DFT results

r2SCAN+U gives Ca2Mn3O8 (C2/m) (remark: without scattering by spins) a r2SCAN+U phonon thermal conductivity in the a direction at 300 K from Boltzmann transport theory of 13.18 W/m·K, a b-axis κL at 300 K from the phonon BTE with r2SCAN+U of 18.69 W/m·K, a phonon thermal conductivity in the c direction at 300 K from the BTE with r2SCAN+U force constants of 21.16 W/m·K, a r2SCAN+U Boltzmann-transport lattice thermal conductivity κl along the highest-κ direction at 300 K of 21.18 W/m·K and an average lattice thermal conductivity of the isotopically pure crystal at 300 K (BTE, r2SCAN+U) of 17.59 W/m·K.